Computed values

Se vacancy in La4Si2O7Se3 [I41/amd] (site 4a at 0 0.75 0.12) was studied in r2SCAN with HSE06 band edges (remark: further charges may be stable), where its unpaired electrons (charge +2) equals 0.00, its unpaired electrons (charge +1) equals 1 and its unpaired electrons (charge 0) equals 0.00. A v(Si) center in AlSiP₃ [Pnma] was studied in r2SCAN with HSE06 band edges, where its unpaired electrons (charge +2) equals 0.00 and its unpaired electrons (charge +1) equals 1. Within r2SCAN with HSE06 band edges, a Cu(Si) center in Si is found to have a unpaired electrons (charge 0) of 1, a unpaired electrons (charge -1) of 0.00 and a unpaired electrons (charge -2) of 1. Within r2SCAN with HSE06 band edges, a Hᵢ center in Mg₂B₂₄C [P4̄n2] is found to have a unpaired electrons (charge +1) of 0.00, a unpaired electrons (charge 0) of 1 and a unpaired electrons (charge -1) of 0.00. Within r2SCAN with HSE06 band edges, a v(Sr) center in Sr₂CoTaO₆ [Fm3̄m] (remark: further charges may be stable) is found to have a unpaired electrons (charge +2) of 0.00, a unpaired electrons (charge -1) of 1 and a unpaired electrons (charge -2) of 0.00. Within r2SCAN with HSE06 band edges, Mg on Y's site in LaY3O6 [C2] (site 4c at 0.24 0.28 0.74) is found to have a unpaired electrons (charge +1) of 0.00, a unpaired electrons (charge 0) of 1 and a unpaired electrons (charge -1) of 0.00. A N(O) center in Sc₁₁Nb₃O₂₄ [P1] (Wyckoff site 1a, x = 0.59, y = 0.66, z = 0.62) was studied in r2SCAN with HSE06 band edges, where its unpaired electrons (charge +3) equals 0.00, its unpaired electrons (charge +2) equals 1, its unpaired electrons (charge +1) equals 0.00 and its unpaired electrons (charge -1) equals 0.00. Within r2SCAN with HSE06 band edges, an Oᵢ center in Mg₂ZnO₃ [Cmc2₁] (remark: further charges may be stable) is found to have a unpaired electrons (charge +1) of 1, a unpaired electrons (charge 0) of 0.00 and a unpaired electrons (charge -2) of 0.00. Interstitial S in Mg5CdS6 [C2/m] was studied in r2SCAN with HSE06 band edges, where its unpaired electrons (charge +2) equals 0.00, its unpaired electrons (charge +1) equals 1 and its unpaired electrons (charge 0) equals 0.00. Within r2SCAN with HSE06 band edges, a v(Ta) center in Ba₂LaTaO₆ [C2/m] (remark: further charges may be stable) is found to have a unpaired electrons (charge +3) of 0.00, a unpaired electrons (charge +2) of 1, a unpaired electrons (charge -1) of 0.00, a unpaired electrons (charge -3) of 0.00, a unpaired electrons (charge -4) of 1 and a unpaired electrons (charge -5) of 0.00. An As(Li) center in LiAsF₆ [R3̄] was studied in r2SCAN with HSE06 band edges (remark: further charges may be stable), where its unpaired electrons (charge +2) equals 0.00, its unpaired electrons (charge 0) equals 0.00, its unpaired electrons (charge -1) equals 1 and its unpaired electrons (charge -2) equals 0.00. A Se(Sb) center in Ca₂AuSb [Fm3̄m] was studied in r2SCAN+rVV10 with HSE06 band edges, where its unpaired electrons (charge +1) equals 0.00 and its unpaired electrons (charge 0) equals 1. Within r2SCAN with HSE06 band edges, a P(Si) center in Cu₂CdSiSe₃S [Cm] is found to have a unpaired electrons (charge +1) of 0.00, a unpaired electrons (charge 0) of 1 and a unpaired electrons (charge -1) of 0.00. A La(Sr) center in Sr₂ScGaS₅ [Cmc2₁] (Wyckoff site 4a, x = 0, y = 0.13, z = 0.36) was studied in r2SCAN with HSE06 band edges (remark: further charges may be stable), where its unpaired electrons (charge +1) equals 0.00 and its unpaired electrons (charge 0) equals 1. A Ti(Mg) center in normal spinel Mg₂TiO₄ [Fd3̄m] was studied in r2SCAN with HSE06 band edges (remark: further charges may be stable), where its unpaired electrons (charge +2) equals 0.00, its unpaired electrons (charge +1) equals 1 and its unpaired electrons (charge 0) equals 2. Within r2SCAN with HSE06 band edges, a Mg(In) center in AgInW₂O₈ [P2/c] (remark: further charges may be stable) is found to have a unpaired electrons (charge 0) of 1 and a unpaired electrons (charge -1) of 0.00. A W(V) center in αII-VO(PO₄) was studied in r2SCAN+rVV10 with HSE06 band edges (remark: further charges may be stable), where its unpaired electrons (charge +1) equals 0.00 and its unpaired electrons (charge 0) equals 1. N on In's site in InGaN2 [I-42d] was studied in r2SCAN with HSE06 band edges, where its unpaired electrons (charge +2) equals 0.00 and its unpaired electrons (charge +1) equals 1. Iron substituting for uranium in lead uranate (PbUO4) [Pbcm] was studied in r2SCAN with HSE06 band edges (remark: further charges may be stable), where its unpaired electrons (charge -1) equals 3, its unpaired electrons (charge -2) equals 4, its unpaired electrons (charge -3) equals 5 and its unpaired electrons (charge -4) equals 4. An Alᵢ center in BaAl₄O₇ [Pmn2₁] was studied in r2SCAN with HSE06 band edges (remark: further charges may be stable), where its unpaired electrons (charge +3) equals 0.00, its unpaired electrons (charge +2) equals 1 and its unpaired electrons (charge +1) equals 0.00. Vanadium on the Be site in antifluorite Be₂C was studied in r2SCAN with HSE06 band edges, where its unpaired electrons (charge +3) equals 0.00, its unpaired electrons (charge +2) equals 1, its unpaired electrons (charge +1) equals 2 and its unpaired electrons (charge 0) equals 3. Within r2SCAN+rVV10 with HSE06 band edges, a N(Se) center in WMoSe₄ [P6̄m2] (2h position, fractional coordinates 1/3, 2/3, 0.13) is found to have a unpaired electrons (charge 0) of 1 and a unpaired electrons (charge -1) of 0.00. A Hᵢ center in Y₂Mo₄O₁₅ [P2₁/c] was studied in r2SCAN with HSE06 band edges (remark: further charges may be stable), where its unpaired electrons (charge +1) equals 0.00 and its unpaired electrons (charge 0) equals 1. Within r2SCAN with HSE06 band edges, a Ge(As) center in MgAs₂ [I4₁22] is found to have a unpaired electrons (charge +1) of 0.00, a unpaired electrons (charge 0) of 1 and a unpaired electrons (charge -1) of 0.00. Interstitial Ga in α-quartz-type GaAsO4 [P3121] was studied in r2SCAN with HSE06 band edges (remark: further charges may be stable), where its unpaired electrons (charge +3) equals 0.00, its unpaired electrons (charge +2) equals 1 and its unpaired electrons (charge +1) equals 0.00. K on Ba's site in Ba4AgAuO6 [Cmcm] (site 8e at 0.35 0 0) was studied in r2SCAN with HSE06 band edges (remark: further charges may be stable), where its unpaired electrons (charge 0) equals 1 and its unpaired electrons (charge -1) equals 0.00. V vacancy in Cu3VSe4 [P-43m] was studied in r2SCAN with HSE06 band edges (remark: further charges may be stable), where its unpaired electrons (charge +1) equals 0.00, its unpaired electrons (charge 0) equals 1, its unpaired electrons (charge -1) equals 2 and its unpaired electrons (charge -2) equals 3. Cu on Hg's site in Cu2HgSnS4 [I-42m] was studied in r2SCAN with HSE06 band edges, where its unpaired electrons (charge 0) equals 1 and its unpaired electrons (charge -1) equals 0.00. A v(Ga) center in AgMg₂GaTe₄ [I4̄2m] was studied in r2SCAN+rVV10 with HSE06 band edges, where its unpaired electrons (charge +2) equals 1, its unpaired electrons (charge +1) equals 0.00, its unpaired electrons (charge 0) equals 1, its unpaired electrons (charge -1) equals 2, its unpaired electrons (charge -2) equals 1 and its unpaired electrons (charge -3) equals 0.00. A Cr(Na) center in RbNa₂BO₃ [Pmmn] was studied in r2SCAN with HSE06 band edges, where its unpaired electrons (charge +2) equals 3, its unpaired electrons (charge +1) equals 4 and its unpaired electrons (charge 0) equals 5. F vacancy in SF6 [C2/m] (site 4i at 0.07 0 0.29) was studied in r2SCAN+rVV10 with HSE06 band edges, where its unpaired electrons (charge +1) equals 0.00, its unpaired electrons (charge 0) equals 1 and its unpaired electrons (charge -1) equals 0.00. Within r2SCAN with HSE06 band edges, a Hᵢ center in tetragonal scheelite BiVO₄ is found to have a unpaired electrons (charge +1) of 0.00 and a unpaired electrons (charge 0) of 1.